First-principles data

Within DFT-r2SCAN, Ir1 Rh2 S6 in C2/m, No. 12 is found to have an imaginary part of the dielectric constant due to interband transitions at 3 eV of 17 and an imaginary part of the dielectric constant due to interband transitions at 5 eV of 10.

Within r²SCAN+rVV10, Ge3 Se4 Te1 Y8 in R3̄m, No. 166 is found to have an imaginary part of the dielectric constant due to interband transitions at 3 eV of 7.8 and an imaginary part of the dielectric constant due to interband transitions at 5 eV of 7.9.

Within DFT-r2SCAN, Y4Ag2In5 in P2/m is found to have an imaginary part of the dielectric constant due to interband transitions at 3 eV of 13 and an imaginary part of the dielectric constant due to interband transitions at 5 eV of 5.9.

Within DFT-r2SCAN, Al1 Ga5 Sc4 in P4/m, No. 83 is found to have an imaginary part of the dielectric constant due to interband transitions at 0.5 eV of 40, an imaginary part of the dielectric constant due to interband transitions at 0.75 eV of 37, an imaginary part of the dielectric constant due to interband transitions at 1 eV of 37, an imaginary part of the dielectric constant due to interband transitions at 1.25 eV of 30, an imaginary part of the dielectric constant due to interband transitions at 1.5 eV of 22 and an imaginary part of the dielectric constant due to interband transitions at 2 eV of 22.

B1 Dy5 Si3 in P6₃/mcm, No. 193 was studied in DFT-r2SCAN, where its imaginary part of the dielectric constant due to interband transitions at 0.5 eV equals 39, its imaginary part of the dielectric constant due to interband transitions at 0.75 eV equals 28, its imaginary part of the dielectric constant due to interband transitions at 1 eV equals 25, its imaginary part of the dielectric constant due to interband transitions at 1.25 eV equals 23, its imaginary part of the dielectric constant due to interband transitions at 1.5 eV equals 18 and its imaginary part of the dielectric constant due to interband transitions at 2 eV equals 15.

Hf6PdSn2 in P-62m was studied in DFT-r2SCAN, where its imaginary part of the dielectric constant due to interband transitions at 3 eV equals 12 and its imaginary part of the dielectric constant due to interband transitions at 5 eV equals 9.5.

Within DFT-r2SCAN, Bi3 Ga3 Zr10 in P6̄2m, No. 189 is found to have an imaginary part of the dielectric constant due to interband transitions at 3 eV of 11 and an imaginary part of the dielectric constant due to interband transitions at 5 eV of 12.

Pd5GaSe in P4/mmm was studied in DFT-r2SCAN, where its imaginary part of the dielectric constant due to interband transitions at 3 eV equals 11 and its imaginary part of the dielectric constant due to interband transitions at 5 eV equals 5.8.

Within DFT-r2SCAN, Al2 Cu1 Pd9 in P4/mmm, No. 123 is found to have an imaginary part of the dielectric constant due to interband transitions at 0.5 eV of 108, an imaginary part of the dielectric constant due to interband transitions at 0.75 eV of 64, an imaginary part of the dielectric constant due to interband transitions at 1 eV of 38, an imaginary part of the dielectric constant due to interband transitions at 1.25 eV of 27, an imaginary part of the dielectric constant due to interband transitions at 1.5 eV of 25 and an imaginary part of the dielectric constant due to interband transitions at 2 eV of 22.

Within r²SCAN+rVV10, Cr1 S1 Se1 in R3m, No. 160 is found to have an imaginary part of the dielectric constant due to interband transitions at 0.5 eV of 25, an imaginary part of the dielectric constant due to interband transitions at 0.75 eV of 11, an imaginary part of the dielectric constant due to interband transitions at 1 eV of 10, an imaginary part of the dielectric constant due to interband transitions at 1.25 eV of 13, an imaginary part of the dielectric constant due to interband transitions at 1.5 eV of 7.7 and an imaginary part of the dielectric constant due to interband transitions at 2 eV of 5.3.

Within DFT-r2SCAN, HfNi3Zn9 in C2/m is found to have an imaginary part of the dielectric constant due to interband transitions at 3 eV of 14 and an imaginary part of the dielectric constant due to interband transitions at 5 eV of 8.3.

PuMnGe in P63/mmc was studied in DFT-r2SCAN, where its imaginary part of the dielectric constant due to interband transitions at 3 eV equals 16 and its imaginary part of the dielectric constant due to interband transitions at 5 eV equals 10.

Nb1 Pd2 Ta1 in Pmmm, No. 47 was studied in DFT-r2SCAN, where its imaginary part of the dielectric constant due to interband transitions at 0.5 eV equals 46, its imaginary part of the dielectric constant due to interband transitions at 0.75 eV equals 44, its imaginary part of the dielectric constant due to interband transitions at 1 eV equals 42, its imaginary part of the dielectric constant due to interband transitions at 1.25 eV equals 40, its imaginary part of the dielectric constant due to interband transitions at 1.5 eV equals 38 and its imaginary part of the dielectric constant due to interband transitions at 2 eV equals 21.

Al1 Mg1 Ni1 Pd1 in F4̄3m, No. 216 was studied in DFT-r2SCAN, where its imaginary part of the dielectric constant due to interband transitions at 3 eV equals 9.2 and its imaginary part of the dielectric constant due to interband transitions at 5 eV equals 6.6.

Within DFT-r2SCAN, Au1 Mg1 Sr1 in P6̄2m, No. 189 is found to have an imaginary part of the dielectric constant due to interband transitions at 0.5 eV of 89, an imaginary part of the dielectric constant due to interband transitions at 0.75 eV of 42, an imaginary part of the dielectric constant due to interband transitions at 1 eV of 26, an imaginary part of the dielectric constant due to interband transitions at 1.25 eV of 21, an imaginary part of the dielectric constant due to interband transitions at 1.5 eV of 18 and an imaginary part of the dielectric constant due to interband transitions at 2 eV of 12.

Within DFT-r2SCAN, Ca2 Mg3 Si4 in C2/m, No. 12 is found to have an imaginary part of the dielectric constant due to interband transitions at 0.5 eV of 24, an imaginary part of the dielectric constant due to interband transitions at 0.75 eV of 18, an imaginary part of the dielectric constant due to interband transitions at 1 eV of 13, an imaginary part of the dielectric constant due to interband transitions at 1.25 eV of 11, an imaginary part of the dielectric constant due to interband transitions at 1.5 eV of 12 and an imaginary part of the dielectric constant due to interband transitions at 2 eV of 17.